Bi₂Sn₅S₈ (P-3m1, no. 164) by r2SCAN + spin-orbit coupling (remark: The undoped crystal's own electrons and holes change the coefficient by 10 μV/K or more up to 10²⁰ per cm³ at 300 K, up to 10²⁰ at 600 K and up to 10²⁰ at 900 K, and the second set's often at heavier doping and lower temperature too. Those values hang on the overlap, and on giving electrons and holes the same relaxation time. r2SCAN can close a real gap. HSE06 gives these bands no gap) → undoped Seebeck coefficient (300 K) 12 μV/K, undoped Seebeck coefficient (600 K) 37 μV/K, undoped Seebeck coefficient (900 K) 46 μV/K
CaNi₄SbP₂ (P4/mmm, no. 123) by r²SCAN → interband ε2 (0.5 eV) 54, interband ε2 (0.75 eV) 28, interband ε2 (1 eV) 20, interband ε2 (1.25 eV) 16, interband ε2 (1.5 eV) 11, interband ε2 (2 eV) 12
chenite (Pb₄Cu(SO₄)₂(OH)₆) by r2SCAN+U → quadrupole coupling size (S) 1.20 MHz, highest NQR line (S) 0.667 MHz
Sc₇CBr₁₂ (R3, no. 146), I_Br (site 3 of 4), 1 in 24 by PBEsol → density of states within about 0.4 eV of the Fermi level 0.406 states/eV per atom